{"compound": "orthorhombic Bi₂GeO₅(100) with a tetragonal In₂S₃(001) overlayer", "method": "r2SCAN+rVV10 with HSE06 band edges", "valence band offset (film relative to the substrate) [eV]": 1.36}
{"compound": "tetragonal Rb₂HgO₂(001) with a cubic ZnS(110) overlayer, lattice match 2", "method": "r2SCAN+rVV10 with HSE06 band edges", "valence band offset (film relative to the substrate) [eV]": -2.68, "conduction band offset (film relative to the substrate) [eV]": -2.67}
{"compound": "hexagonal BN(0001) with a rhombohedral RbSmSe₂(0001) overlayer", "method": "r2SCAN+rVV10 with HSE06 band edges", "remark": "4f levels left out", "valence band offset (film relative to the substrate) [eV]": 4.38, "conduction band offset (film relative to the substrate) [eV]": 1.38}
{"compound": "orthorhombic MgGeN₂(010) with an orthorhombic P(010) overlayer", "method": "r2SCAN+rVV10 with HSE06 band edges", "valence band offset (film relative to the substrate) [eV]": 2.68, "conduction band offset (film relative to the substrate) [eV]": -1.09}
{"compound": "orthorhombic Sr₂Ge(001) with a rhombohedral RbLaO₂(101̄4) overlayer", "method": "r2SCAN+rVV10 with HSE06 band edges", "valence band offset (film relative to the substrate) [eV]": -3.10, "conduction band offset (film relative to the substrate) [eV]": 0.86}
{"compound": "F-43m TiPtSn(100) on Fm-3m SnF3(100)", "method": "r2SCAN+rVV10 with HSE06 band edges", "valence band offset (film relative to the substrate) [eV]": 2.58, "conduction band offset (film relative to the substrate) [eV]": -0.187}
{"compound": "P21/c La2Si2O7(011) on P63/mmc WS2(0001)", "method": "r2SCAN+rVV10 with HSE06 band edges", "valence band offset (film relative to the substrate) [eV]": -0.32, "conduction band offset (film relative to the substrate) [eV]": 5.12}
{"compound": "cubic CsPbCl₃(100) with a tetragonal Cu₂CdGeTe₄(001) overlayer", "method": "r2SCAN+rVV10 with HSE06 band edges", "valence band offset (film relative to the substrate) [eV]": 0.70}
{"compound": "rhombohedral Al₂O₃(011̄2) with a monoclinic HfSe₃(001) overlayer", "method": "r2SCAN+rVV10 with HSE06 band edges", "valence band offset (film relative to the substrate) [eV]": 2.30, "conduction band offset (film relative to the substrate) [eV]": -5.07}
{"compound": "tetragonal CdGeAs₂(110) with a tetragonal MgSiAs₂(110) overlayer", "method": "r2SCAN+rVV10 with dielectric-dependent hybrid r2SCAN band edges", "remark": "this method missed its lab check", "valence band offset (film relative to the substrate) [eV]": -0.70, "conduction band offset (film relative to the substrate) [eV]": 0.81}
{"compound": "tetragonal MgGeAs₂(001) with a triclinic Nb₂Se₉(001) overlayer", "method": "r2SCAN+rVV10 with HSE06 band edges", "valence band offset (film relative to the substrate) [eV]": 0.01, "conduction band offset (film relative to the substrate) [eV]": -0.01}
{"compound": "Pnma YF3(111) on C2/m As2Te3(001)", "method": "r2SCAN+rVV10 with HSE06 band edges", "valence band offset (film relative to the substrate) [eV]": -5.12, "conduction band offset (film relative to the substrate) [eV]": 4.52}
{"compound": "tetragonal OsAl₂(101) with a cubic Si(110) overlayer", "method": "r2SCAN+rVV10 with HSE06 band edges", "valence band offset (film relative to the substrate) [eV]": -0.276, "conduction band offset (film relative to the substrate) [eV]": -0.194}
{"compound": "cubic NaCl(100) with a monoclinic ZnAs₂(100) overlayer", "method": "r2SCAN+rVV10 with HSE06 band edges", "valence band offset (film relative to the substrate) [eV]": 3.05, "conduction band offset (film relative to the substrate) [eV]": -2.75}
{"compound": "Fm-3m K2O(111) on P-3c1 Mg4Nb2O9(0001)", "method": "r2SCAN+rVV10 with HSE06 band edges", "valence band offset (film relative to the substrate) [eV]": 2.76, "conduction band offset (film relative to the substrate) [eV]": 0.73}
{"compound": "trigonal HfS₂(0001) with a rhombohedral KBiS₂(101̄1) overlayer", "method": "r2SCAN+rVV10 with HSE06 band edges", "valence band offset (film relative to the substrate) [eV]": 1.17}